Simulation summary

Formula & Space group & System & Method & Result \\
\hline
V$_5$Ge$_4$ & Pnma & u: 3.1, j: 0.48, double counting: fixed, bands: pbesol, kelvin: 600 & PBEsol+DMFT at 600 K with U = 3.1 eV, J = 0.48 eV and a fixed double counting, paramagnetic & paramagnet's gap by DMFT 0.0 eV; mass enhancement by DMFT 1.26; electronic heat capacity coefficient γ by DMFT, per formula unit 29.9 mJ/(mol K²); paramagnet's largest lasting local moment along one axis by DMFT 0.42 μB; largest instantaneous local moment along one axis by DMFT 1.87 μB \\
TiVN$_2$ & P2/c & double counting: following, kelvin: 600 & PBEsol+DMFT at 600 K, paramagnetic & paramagnet's gap by DMFT 0.0 eV \\
MgVMo$_3$N$_6$ & P-6c2 & double counting: fixed, bands: r2scan, kelvin: 600 & r2SCAN+DMFT at 600 K with a fixed double counting, paramagnetic & paramagnet's gap by DMFT 0.0 eV; paramagnet's largest lasting local moment along one axis by DMFT 0.91 μB; largest instantaneous local moment along one axis by DMFT 1.77 μB \\
Lu2TaMnC3 & Cm & double counting: fixed, bands: r2scan, kelvin: 600 & r2SCAN+DMFT at 600 K with a fixed double counting, paramagnetic & paramagnet's gap by DMFT 0.0 eV; largest instantaneous local moment along one axis by DMFT 2.27 μB \\